Simulation summary

When Au deposited on GaSb(100) is calculated with r2SCAN meta-GGA, the interfacial energy γ is 0.48 J/m².
We ran r2SCAN meta-GGA on Nb5Si3 on GaSb(110) and found that its interfacial energy γ is 1.23 J/m².
We ran r2SCAN meta-GGA on V deposited on BP(110) and found that its interfacial energy γ is 0.77 J/m².
When Zn deposited on InGaAs2(001) is calculated with r2SCAN meta-GGA, the interfacial energy γ is 0.54 J/m².
We ran r2SCAN meta-GGA on Ni2Si deposited on Si(111), with Ir segregated at the interface and found that its interfacial energy γ is 0.17 J/m².
We ran r2SCAN meta-GGA on Ru2B3 on GaN(0001) and found that its interfacial energy γ is 1.88 J/m².
When Y deposited on AlGaAs2(110) is calculated with r2SCAN meta-GGA, the interfacial energy γ is -2.44 J/m².
When TiGe2 on H-terminated diamond(111) is calculated with r2SCAN meta-GGA, the interfacial energy γ is 0.47 J/m².
When TiCr2 on ZnSe(001) is calculated with r2SCAN meta-GGA, the interfacial energy γ is 0.32 J/m².
When CaAg deposited on GaN(0001) is calculated with r2SCAN meta-GGA, the interfacial energy γ is 1.09 J/m².
When Li deposited on Cd2SeTe(110) is calculated with r2SCAN meta-GGA, the interfacial energy γ is -3.94 J/m².
We ran r2SCAN meta-GGA on NbNi3 deposited on GaAs(100) and found that its interfacial energy γ is 0.86 J/m².
We ran r2SCAN meta-GGA on LuSi deposited on Si(110) and found that its interfacial energy γ is 0.901 J/m².
We ran r2SCAN meta-GGA on HfPt3 deposited on InGaAs2(001) and found that its interfacial energy γ is 1.16 J/m².
When Pt3Zn deposited on O-terminated diamond(100) is calculated with r2SCAN meta-GGA, the interfacial energy γ is 0.07 J/m².
When HfOs deposited on GaP(110) is calculated with r2SCAN meta-GGA, the interfacial energy γ is 0.83 J/m².
When Bi deposited on AlGaAs2(110) is calculated with r2SCAN meta-GGA, the interfacial energy γ is 0.63 J/m².
We ran r2SCAN meta-GGA on TiN on InAlAs2(001) and found that its interfacial energy γ is 1.27 J/m².
We ran r2SCAN meta-GGA on ZrGa2 on SiGe(110) and found that its interfacial energy γ is 0.61 J/m².
We ran r2SCAN meta-GGA on Ti3Rh5 deposited on Si(111) and found that its interfacial energy γ is -0.21 J/m².
We ran r2SCAN meta-GGA on NiSi2 deposited on Si(100), with Sn segregated at the interface and found that its interfacial energy γ is 0.66 J/m².
When Lu3Si5 deposited on Si(100), with O segregated at the interface is calculated with r2SCAN meta-GGA, the interfacial energy γ is 0.10 J/m².
When ZrMo2 deposited on 3C-SiC(110) is calculated with r2SCAN meta-GGA, the interfacial energy γ is 1.79 J/m².
We ran r2SCAN meta-GGA on ZrN deposited on 6H-SiC(000-1) and found that its interfacial energy γ is 1.10 J/m².
We ran r2SCAN meta-GGA on LaGe on GaAs(001) and found that its interfacial energy γ is -0.73 J/m².
We ran r2SCAN meta-GGA on HfSi deposited on CdSe(000-1) and found that its interfacial energy γ is 0.09 J/m².
We ran r2SCAN meta-GGA on Hf2Ni deposited on ZnO(000-1) and found that its interfacial energy γ is -5.19 J/m².
We ran r2SCAN meta-GGA on YSi deposited on Si(100), with B segregated at the interface and found that its interfacial energy γ is 1.00 J/m².
We ran r2SCAN meta-GGA on LaPd5 deposited on GaSb(110) and found that its interfacial energy γ is -0.53 J/m².
When ZrGe2 deposited on SiGe(100) is calculated with r2SCAN meta-GGA, the interfacial energy γ is 1.02 J/m².
When ScCu deposited on AlSb(001) is calculated with r2SCAN meta-GGA, the interfacial energy γ is -0.44 J/m².
We ran r2SCAN meta-GGA on CuAl2 deposited on ZnO(000-1) and found that its interfacial energy γ is -3.63 J/m².